According to r2SCAN meta-GGA, monoclinic NH<sub>4</sub>OF<sub>5</sub> (C2) has a total magnetic moment per formula unit of 0.00 μB.
According to r²SCAN+U, monoclinic RbV<sub>2</sub>WO<sub>8</sub> (C2/m) has a total magnetic moment per formula unit of 0.00 μB.
At the SOGGA level, Gd2Zr2O7 (C2/m) (remark: other calculations of this phase find no net moment) shows a total magnetic moment per formula unit of 14.00 μB.
According to r2SCAN meta-GGA, trigonal TlInZr<sub>2</sub>Te<sub>4</sub> (P-3m1) has a total magnetic moment per formula unit of 0.00 μB.